DFT results

[r2SCAN+U] CsV(SO4)2 [P-3], T/K = 300: lattice thermal conductivity (c) = 0.93 W/(m K)
[DFT (r2SCAN)] Ta4CoNi [I422]: plasma frequency = 3.52 eV, rms Fermi velocity = 2.71 ×10⁵ m/s, resistivity times mean free path = 11.8 ×10⁻¹⁶ Ω m², lowest plasma frequency = 3.44 eV, highest plasma frequency = 3.66 eV, resistivity times mean free path along best axis = 10.9 ×10⁻¹⁶ Ω m²
[r2SCAN+rVV10 with HSE06 band edges] AuAlTe2 [Ibam], Pm on Au's site, in the growth that favours it most (remark: further charges may be stable): formation energy with Fermi level at valence band top (charge +2) = 0.82 eV, formation energy with Fermi level at valence band top (charge +1) = 1.67 eV
[DFT (r2SCAN)] BaIrNiGa [R3m]: lattice constant a = 4.266 Å, lattice constant c = 16.94 Å, density = 8.543 g/cm³, mean distance to the nearest neighbour = 2.662 Å
[DFT (r2SCAN)] Y2Pt4CuAl3 [P-4m2]: electrons per atom (filled shells, Al 3p) = 2.3, band centre from the Fermi level (filled shells, Al 3p) = -3.63 eV
[DFT (r2SCAN)] Ca2MgAl [P4/mmm]: mean Bader charge (Ca) = 1.24 e, mean Bader charge (Mg) = -0.82 e, mean Bader charge (Al) = -1.67 e
[DFT (r2SCAN)] YNiAs2 [P4/nmm]: unscreened plasma energy of free electrons = 4.26 eV, least unscreened plasma energy over polarisations = 2.65 eV, lowest plasmon = 17.30 eV, plasmonic quality −ε1/ε2 at 633 nm = 0.43, sunlight absorbed by an opaque piece = 39 %, daylight through a 10 nm film = 40 %
[r2SCAN with HSE06 band edges] chalcopyrite ZnSiP2 [I-42d], Zn vacancy: unpaired electrons (charge -1) = 1, unpaired electrons (charge -2) = 0.00
[r2SCAN+rVV10] Cd3SeS2 [Fdd2]: mean phonon frequency (Cd) = 99 cm-1, mean phonon frequency (Se) = 151 cm-1, mean phonon frequency (S) = 249 cm-1
[r2SCAN+rVV10] C10H10N2O8 [P-1]: energy above hull = 169 meV/atom, cohesive energy = 5.04 eV/atom, density = 1.80 g/cm³
[DFT (r2SCAN)] CuGa5O8 [F-43m]: mean phonon frequency = 359 cm-1, Debye temperature of the mean phonon frequency = 689 K, widest phonon gap = 44 cm-1, zero point energy = 66.8 meV/atom, isochoric specific heat at 298 K = 0.494 J/(g K)
[r2SCAN+U] MgFeSiO4 olivine: formation energy = -2.68 eV/atom
[hybrid DFT (HSE06)] gallium mononitride, pair made of C replacing N and Cd replacing Ga (remark: shallow levels aren't counted): lowest stable charge = -2 e
[MACE-MPA-0 (machine-learned potential)] GaNbO4 [F-43m]: lowest optical phonon at the zone centre (negative if imaginary) = -34.62 cm⁻¹
[DFT (r2SCAN)] Hf4Mn [I4/m] (remark: metallic, and in good metals electrons carry most of the heat): bulk over shear modulus = 2.59, longitudinal sound speed = 3.74 km/s, transverse sound speed = 1.89 km/s, mean sound speed = 2.12 km/s, Debye temperature = 234 K, minimum lattice thermal conductivity = 0.57 W/(m K)
[DFT (r2SCAN)] La2Ni4CuSn3 [P-4m2]: nearest neighbours (Ni–Cu) = 2.51 Å, nearest neighbours (Ni–Sn) = 2.51 Å, nearest neighbours (La–Cu) = 3.31 Å
[HISS] Tl5BiTe4 [C2/m], (010) surface, 9.0 Å film: theoretical smallest direct gap = 1.310 eV
[DFT (r2SCAN)] Mg7Rh2In2 [Immm]: width of hyperbolic range = 0.00 eV, mean interband ε2 from 800 to 2500 nm = 39
[r2SCAN+rVV10 with HSE06 band edges] AlAs(110)/AgAlO2(10-10) stack: valence offset (film less substrate) = 1.58 eV, conduction offset (film less substrate) = 0.682 eV
[DFT (r2SCAN)] (110) Ta3Co2Pd2 surface [I4/mmm]: surface energy = 2.29 J/m2
[DFT (r2SCAN)] RbKPbO3 [C2/c]: energy above hull = 10 meV/atom, cohesive energy = 3.52 eV/atom, density = 5.32 g/cm³, formation energy with spin-orbit coupling = -1.331 eV/atom
[r2SCAN with the coupling to phonons] Zr3Rh2IrIn3 [P-6]: Sommerfeld coefficient γ in r2SCAN = 25.07 mJ/(mol K²)
[r2SCAN+U] TiVO3 [C2/m]: largest atomic moment = 1.99 μB, magnetisation = 0.00 T, lead of parallel spins over the best other order = -58 meV per magnetic atom
[DD-RSH-CAM] IGZO [R3m], Li replacing Zn: zero phonon line (electron capture at charge 0) = 2.52 eV, relaxation energy (electron capture at charge 0) = 1.54 eV, mean phonon energy (electron capture at charge 0) = 46 meV, lower bound on the Huang Rhys factor (electron capture at charge 0) = 33.6, classical barrier to nonradiative capture (electron capture at charge 0) = 0.16 eV, emission peak if radiative (electron capture at charge 0) = 0.98 eV